When rhombohedral La2MgSiO6 [R-3, no. 148] is calculated with r2SCAN, the vibrational free energy at 50 K is 70 meV atom⁻¹, the vibrational free energy at 100 K is 69 meV atom⁻¹, the vibrational free energy at 200 K is 61 meV atom⁻¹, the vibrational free energy at 298 K is 45 meV atom⁻¹, the vibrational free energy at 600 K is -37 meV atom⁻¹ and the vibrational free energy at 1000 K is -200 meV atom⁻¹.
We ran r²SCAN + SOC on holes in cubic AgPF6 [Fm-3m, no. 225] (remark: The holes are so heavy that they may hop rather than move in bands, which the calculation assumes) and found that its Seebeck coefficient S at T = 300 K and doping concentration 1e+18 cm⁻³ is 837 μV K⁻¹, its Seebeck coefficient S at T = 300 K and doping concentration 1e+19 cm⁻³ is 638 μV K⁻¹, its Seebeck coefficient S at T = 300 K and doping concentration 1e+20 cm⁻³ is 440 μV K⁻¹ and its Seebeck coefficient S at T = 300 K and doping concentration 1e+21 cm⁻³ is 239 μV K⁻¹.
When orthorhombic NbInGa [Cmcm, no. 63] is calculated with PBEsol, the lowest zone-center optical phonon frequency (negative if imaginary) is 74.04 cm-1.
When Zn substituting for Ga (next to 1 Ga and 3 Te) in a sheet of Ga2TeS (1 in 18) is calculated with MS-PBEl (remark: doubtful: it includes the strain energy of another functional's geometry), the energy of substitution is 0.55 eV.